Simulation summary

bilayer LaHBr2 / r²SCAN+rVV10 / ideal work of separation 0.193 J/m^2 / interlayer sliding stiffness 10.3 GPa/nm / gap between the layers' outermost nuclei 3.096 Å
orthorhombic Bi2TeO6(010)/orthorhombic perovskite CaMnO3(010) / r²SCAN+rVV10 / work of separation W_sep 2.29 J/m^2 / minimum interfacial distance 1.83 Å / interface dipole potential step ΔV 0.21 eV
zinc-blende BN(110)/B3 AlSb(110) / r²SCAN+rVV10 / work of separation W_sep 0.416 J/m^2 / minimum interfacial distance 2.08 Å / interface dipole potential step ΔV 0.309 eV
P6/mmm YSi2(11-20) on Pbcn W2C(101) / r²SCAN+rVV10 / work of separation W_sep 3.54 J/m^2 / minimum interfacial distance 2.49 Å / contact potential difference V_CPD -0.490 eV
P42/mnm MnF2(100) on Pnma Ca2SiO4(100) / r²SCAN+rVV10 / work of separation W_sep 1.56 J/m^2 / minimum interfacial distance 2.08 Å / interface dipole potential step ΔV 2.72 eV
B1 MgO(100)/loellingite FeAs2(101) / r²SCAN+rVV10 / work of separation W_sep 0.669 J/m^2 / minimum interfacial distance 2.72 Å / interface dipole potential step ΔV -1.36 eV
cubic FeCo(110)/cubic NaCl(100) / r²SCAN+rVV10 (remark: this method failed a lab check: work of separation) / work of separation W_sep 0.431 J/m^2
trigonal CaSb2O6(10-11)/tetragonal SrMoO4(101) / r²SCAN+rVV10 / work of separation W_sep 1.21 J/m^2 / minimum interfacial distance 2.05 Å / interface dipole potential step ΔV 1.57 eV
R-3m RbNdS2(10-11) on I4/m Ga2Te5(101) / r²SCAN+rVV10 / work of separation W_sep 0.339 J/m^2 / minimum interfacial distance 2.31 Å / interface dipole potential step ΔV -1.34 eV
A15 Nb3Te(111)/trigonal HfSe2(0001) / r²SCAN+rVV10 (remark: this method failed a lab check: work of separation) / work of separation W_sep 1.54 J/m^2
tetragonal ZnCN2(100)/orthorhombic SiS2(110) / r²SCAN+rVV10 / work of separation W_sep 0.17 J/m^2 / minimum interfacial distance 2.63 Å
cubic LaMg2(111)/InSe(0001) (P-6m2) / r²SCAN+rVV10 (remark: this method failed a lab check: work of separation) / work of separation W_sep 1.86 J/m^2
Fd-3m MgSc2S4(110) on F-43m CdS(110) / r²SCAN+rVV10 / work of separation W_sep 0.63 J/m^2 / minimum interfacial distance 2.58 Å / interface dipole potential step ΔV -0.01 eV
Pm-3m BaZrO3(110) on F-43m BAs(110) / r²SCAN+rVV10 / work of separation W_sep 1.48 J/m^2 / minimum interfacial distance 1.42 Å / interface dipole potential step ΔV -2.54 eV
F-43m SiC(110) on Fm-3m CaO(100) / r²SCAN+rVV10 / work of separation W_sep 1.19 J/m^2 / minimum interfacial distance 1.70 Å / interface dipole potential step ΔV 3.16 eV
Mo(110)–SiO2(100) (rutile structure) interface / r²SCAN+rVV10 (remark: this method failed a lab check: a work of adhesion's change between two substrates) / work of separation W_sep 0.94 J/m^2 / adhesion energy Wad (capped at twice the metal's surface energy) 0.94 J/m^2 / Young contact angle θY 136 °